First-principles data

crystal & space group & system & theory & remark & result & experiment \\
\hline
triclinic Sb2SnSe5 & P1, #1 & - & rVV10 & - & lowest q = 0 optical phonon frequency ν_opt (minus sign if imaginary) 33.39 cm^-1 & - \\
cubic HfOS & P213, #198 & - & r2SCAN meta-GGA & without LO-TO splitting & ω_max(Γ) 597 cm^-1 & - \\
hexagonal NdAgPb & P63mc, #186 & - & r2SCAN meta-GGA & 4f levels left out & calculated band-gap energy 0.0 eV & - \\
WCr3B4 & Imm2 & - & r2SCAN meta-GGA & - & product of resistivity and electron mean free path along the least favourable axis 29.4 ×10⁻¹⁶ Ω m² & - \\
hexagonal CdSe & P63mc, #186 & indium on the cadmium site, site 2b at 1/3 2/3 0.25 & HSE06 hybrid DFT & - & (0/+) CTL above the VBM 1.54 eV; (0/+) CTL below the CBM 0.02 eV & - \\
orthorhombic CuGaTeS & I212121, #24 & temperature: 600, bands: hse06, carriers: holes, doping: 19 & phonons at Γ and the response to a field (r2SCAN+rVV10) & - & ε_static as supplied to AMSET 12.1; ħω_po 32 meV & - \\
AgCu4Sn & F-43m & neutral Ag vacancy, 24-atom cell, from the pure elements & r2SCAN meta-GGA & - & formation energy E_f 0.7 eV & - \\
GdAg6O8Cl & Fm-3m & - & r2SCAN meta-GGA & - & R(450 nm) 28 %; R(550 nm) 33 %; R(633 nm) 16 %; R(650 nm) 18 % & - \\
trigonal MnBi2O6 & P-31m, #162 & - & r2SCAN+rVV10 & doubtful: it includes the strain energy of another functional's geometry & enthalpy of formation -1.2 eV atom⁻¹ & - \\
tetragonal Au4O3 & I41/amd, #141 & - & DFT (PBEsol) & - & lowest q = 0 optical phonon frequency ν_opt (minus sign if imaginary) -174.0 cm^-1 & - \\
cubic Pd6Al2B & Fm-3m, #225 & - & r2SCAN meta-GGA & - & R(450 nm) 57 %; R(550 nm) 63 %; R(633 nm) 68 %; R(650 nm) 68 % & - \\
tetragonal BaMgIn3 & I4mm, #107 & - & r2SCAN meta-GGA & - & ωp 4.11 eV; √⟨v_F²⟩ 7.05 ×10⁵ m/s; ρ0 × λ 22.7 ×10⁻¹⁶ Ω m²; smallest intraband plasma frequency 2.68 eV; largest principal plasma frequency 4.66 eV; resistivity scaling figure of merit ρλ for the best axis 18.6 ×10⁻¹⁶ Ω m² & - \\
tetragonal FeTiWO6 & P42nm, #102 & - & r2SCAN+U & - & energy offset ΔE to the next same-spin valence band 0.00 eV & - \\
orthorhombic K2Hg2Bi & Immm, #71 & - & r2SCAN+rVV10 & - & density of states at the Fermi level 0.27 per eV per atom & - \\
trigonal MgNi2F6 & P-31m, #162 & - & r2SCAN+U & - & bulk-to-shear modulus ratio 2.16; speed of sound (longitudinal) 6.37 km s⁻¹; shear sound velocity 3.41 km s⁻¹; vm 3.81 km s⁻¹; Debye temperature θD 512 K; lower limit of lattice thermal conductivity 1.5 W/(m K) & - \\
NaBr(110) [Fm-3m] grown on CuGaS2(110) [I-42d] & - & - & r2SCAN+rVV10 & - & work of separation W_sep 0.390 J/m²; shortest distance across the interface 2.51 Å; interface dipole -1.51 eV & - \\
monoclinic Sr8Mn2FeN8 & C2/m, #12 & - & r2SCAN meta-GGA & the magnetic order is undecided & magnetization M 0.0 μB/atom & - \\
hausmannite (Mn3O4) & - & - & r2SCAN+U & in its own antiferromagnetic order & magnetization M 0.0 μB/atom & saturation moment per atom 0.267 μB (in a field of 10 kOe) \\
trigonal RbHoMgBr6 & P-31c, #163 & - & HSE06 hybrid DFT & 4f levels left out & calculated smallest direct gap 5.69 eV & - \\
orthorhombic Na4SrCl6 & Cmcm, #63 & - & r2SCAN meta-GGA & - & energy above the hull (EAH) 15 meV per atom; cohesive energy 3.55 eV atom⁻¹; crystal density 2.50 g cm⁻³ & - \\
tetragonal SrPdGeN & P4/nmm, #129 & - & r2SCAN meta-GGA & - & interband contribution to ε2 at 0.5 eV 3.0; interband contribution to ε2 at 0.75 eV 8.5; interband contribution to ε2 at 1 eV 9.9; interband contribution to ε2 at 1.25 eV 6.8; interband contribution to ε2 at 1.5 eV 7.1; interband contribution to ε2 at 2 eV 5.0 & - \\
BaAg2In4 & Cmmm & - & r2SCAN meta-GGA & - & ωp 5.55 eV; √⟨v_F²⟩ 9.48 ×10⁵ m/s; ρ0 × λ 16.0 ×10⁻¹⁶ Ω m²; smallest intraband plasma frequency 3.59 eV; largest principal plasma frequency 6.63 eV; resistivity scaling figure of merit ρλ for the best axis 11.9 ×10⁻¹⁶ Ω m² & - \\
MoTe2 on ZrNCl & - & - & HSE06 with r2SCAN's spin-orbit shift & - & calculated energy gap of ZrNCl 2.881 eV; calculated energy gap of MoTe2 1.367 eV & - \\
orthorhombic BeCd2Te3 & Cmc21, #36 & - & HSE06 hybrid DFT & - & calculated band-gap energy 2.3 eV & - \\
orthorhombic Sc2Pd5Zn & Pbam, #55 & - & r2SCAN meta-GGA & - & free-carrier plasma energy without interband screening 2.02 eV; smallest principal value of unscreened ħω_p 1.85 eV; lowest volume plasmon energy Ep 9.91 eV; percentage of solar radiation absorbed by an opaque slab 43 %; visible light transmission (VLT) through a 10 nm film 13 %; bandwidth of hyperbolic dispersion 0.00 eV & - \\
CsCl-type ErMg & - & - & r2SCAN meta-GGA & 4f levels left out & calculated band-gap energy 0.0 eV & - \\
cubic AcPtAl & P213, #198 & - & r2SCAN meta-GGA & - & enthalpy of formation -1.1 eV atom⁻¹ & - \\
kesterite Cu2ZnGeTe4 & - & - & HSE12 & - & calculated band-gap energy 0.8 eV & - \\
half-Heusler GdPtSb & - & - & r2SCAN meta-GGA & - & 1D u_rms(Gd) at 0 K 0.031 Å; 1D u_rms(Pt) at 0 K 0.033 Å; 1D u_rms(Sb) at 0 K 0.034 Å & - \\
triclinic Rh2ZrS5 & P-1, #2 & - & r2SCAN+rVV10 & - & enthalpy of formation -1.0 eV atom⁻¹ & - \\
YPt3(100) [Pm-3m] grown on TiSi2(010) [Cmcm] & - & - & r2SCAN+rVV10 & - & work of separation W_sep 4.55 J/m²; shortest distance across the interface 2.36 Å; Φ(YPt3) − Φ(TiSi2) 0.79 eV & - \\
cubic Ni4AgIn & F-43m, #216 & - & r2SCAN meta-GGA & - & CIE L* 83; color coordinate a* -1; b* coordinate in CIELAB colour space 9; CIE 1976 a,b chroma 9 & - \\